Computed values

According to PBEsol, Hf<sub>4</sub>ZrAl<sub>3</sub>C<sub>7</sub> in P3m1 has a ρ(300 K) with SOC for 8 nm × 8 nm wire of 40.9 uOhm cm.